Computed values

At the r2SCAN level, Al2Ge3N4 [P1] shows a theoretical density of 4.56 g/cm3, an E_hull (compound itself excluded from the hull) of 75 meV per atom and a cohesion energy of 4.93 eV per atom.